DFT results

compound, symmetry, theory, result
rhombohedral antimony, R3̄m, optB86b-vdW, volume of the unit cell (hexagonal axes) 185.9 Å³; number of atoms in the cell 6
Ba₂CuInO₃S, P4/nmm, vdW-DF, unit-cell volume (16 atoms) 306.6 Å³
Y₂AlSi₂, Immm, DFT (r2SCAN), unit cell volume 203.4 Å³; number of atoms in the cell 10
Zr₆TaIn₃C₆Bi₂, P3̄m1, r2SCAN+rVV10, volume of the unit cell 317.9 Å³; number of formula units Z 1
6H-silicon carbide, -, Vashishta (force field), unit cell volume (12 atoms) 123.8 Å³
monazite-type lead selenate, -, hybrid DFT (HSE06), conventional cell volume (24 atoms) 370.0 Å³
Cu₂NiSn, P4/mmm, MACE-MPA-0 (machine-learned potential), unit-cell volume 55.42 Å³; number of atoms in the cell 4; volume per atom 13.86 Å³
BaFeTe3, P42/m, DFT (r2SCAN), cell volume (Z = 2) 342.6 Å³; volume per atom 34.26 Å³
HgZnSeTe, R3m, DFT (r2SCAN), cell volume (hexagonal axes) 347.6 Å³; number of atoms in the cell 12
LaLu₃W₆O₂₄, P1, DFT (r2SCAN), cell volume V (34 atoms) 461.7 Å³
CsTl₂AgBr₄, Cmcm, r2SCAN+rVV10, unit cell volume (Z = 4) 1164 Å³; volume per atom 36.36 Å³
Fe₄CoNi₃Al₈, Pm3̄m, EAM (force field), volume of the conventional unit cell (16 atoms) 212.5 Å³; volume per atom 13.28 Å³
ScMn₄Al₈, I4/mmm, DFT (r2SCAN), cell volume 389.5 Å³; number of atoms in the cell 26
Hf₂TiP₂O, I4/mmm, DFT (PBEsol), conventional cell volume 185.0 Å³; number of atoms in the cell 12; volume per atom 15.42 Å³
MgSiO₃ (magnesium metasilicate), Fddd, SCAN, volume of the conventional unit cell (80 atoms) 743.2 Å³; volume per atom 9.290 Å³
Y2Al2BN5, R3m, DFT (PBE), "unit cell volume (hexagonal axes, Z = 3) 380.3 Å³; volume per atom 12.68 Å³"
D0a MoNi₃, -, DFT (PBE), unit cell volume (8 atoms) 95.19 Å³
Ba2GeSe, Cmcm, DFT (r2SCAN), unit cell volume 570.4 Å³; number of formula units Z 4; volume per atom 35.65 Å³
Ba₃Pd, P3̄m1, DFT (r2SCAN), unit cell volume (4 atoms) 206.2 Å³
MgZr₂N₂Se₂, R3̄m, DFT (r2SCAN), "unit cell volume (hexagonal axes, 21 atoms) 348.4 Å³"
double perovskite NaBa₂ReO₆, -, WC, cell volume 563.6 Å³; number of formula units Z 4
B20 manganese monosilicide, -, DFT (PBEsol), unit cell volume (8 atoms) 89.37 Å³
MnIrCoGe, F4̄3m, MACE-MPA-0 (machine-learned potential), volume of the unit cell 211.3 Å³; number of formula units Z 4; volume per atom 13.20 Å³
LiRh₂Zn₃, Cmmm, DFT (r2SCAN), volume of the unit cell (12 atoms) 160.7 Å³